DFT results

With r²SCAN+rVV10, we obtain for CsTaSe₃ (P6₃mc) a magnitude of e²qQ/h at the Ta site of 533 MHz, a highest Ta NQR frequency of 114 MHz, an EFG Vzz (Se) of 14.6 ×10²¹ V/m² and a η of the EFG at Se of 0.68.
With OFR2, we obtain for Sr₃Cu₂Fe₂O₅S₂ (I4/mmm) (+2% biaxial strain in the (001) plane) a N(E) within ~0.4 eV of EF of 0.344 states/eV per atom, a DOS spin polarization near EF of -16.89 % and a highest spin magnetic moment among all atomic sites of 3.528 μ_B.
Calculations on Y2HgO4 (C2/m) with r2SCAN meta-GGA yield a cell volume per atom of 14.8 A^3/atom.
With HSE06 hybrid DFT, we obtain for a F_Se center in wurtzite-stannite Cu₂HgSiSe₄ (site 4b at 0.23 0.16 0.36) a donor level (+/0) above Ev of 1.05 eV and a donor ionization energy (+/0) of 0.00 eV.